Formula & Space group & Case & Method & Result \\
\hline
Zr8Fe2Zn & C2/m & - & r²SCAN & volume 20.0 Å³/atom \\
LuHTeSe & Pm, #6 & lattice fixed to that of YHTeSe & HSE06+D3 & calculated band gap 1.87 eV \\